monoclinic ZnWO<sub>4</sub>, +2% uniaxial strain along [010], other dimensions held by MACE-MPA-0+D3(BJ) (machine-learned potential) -> strain energy 2.753 meV atom⁻¹, uniaxial stress σ (positive in tension) 3.726 GPa
RbY<sub>2</sub>InS<sub>4</sub> (space group P-6m2), +2% biaxial strain in the (11-20) plane, other dimensions held by GGA-PBEsol -> strain energy 6.897 meV atom⁻¹, mean in-plane stress σ<sub>∥</sub> (positive = tensile) 2.077 GPa
Li2ScTlS2Se2 (space group P1), -1.5% uniaxial strain along [010] by r²SCAN -> strain energy 0.332 meV atom⁻¹, uniaxial stress σ (positive in tension) -0.283 GPa